Computed values

CdZnSeTe (space group P3m1) | Stillinger-Weber (force field) | unit cell volume: 334.3 Å³ | number of formula units Z: 3
SnGe5C2 (space group R3m) | hybrid DFT (HSE06) | unit cell volume (hexagonal axes): 446.4 Å³ | number of formula units Z: 3 | volume per atom: 18.60 Å³